We ran PET-OMAD-S (machine-learned potential) on InNb<sub>4</sub>B<sub>2</sub>P in P-6m2, #187 (remark: without LO-TO splitting) and found that its top zone-centre optical mode is 636 cm-1.